DFT results

Within PET-OMat-S (machine-learned potential), BiMn₂SbO₆ in R3 is found to have a unit cell volume (hexagonal axes) of 391.5 Å³ and a number of atoms in the cell of 30.

Within r2SCAN, Sc₂MgIr₃ in Cmmm is found to have a unit cell volume of 190.9 Å³ and a number of formula units Z of 2.

Within r2SCAN, MgPt6Al in Fm-3m is found to have a unit cell volume (Z = 4) of 476.5 Å³.

kesterite MgCu₂SnSe₄ was studied in MS0, where its unit cell volume (Z = 2) equals 382.2 Å³ and its volume per atom equals 23.89 Å³.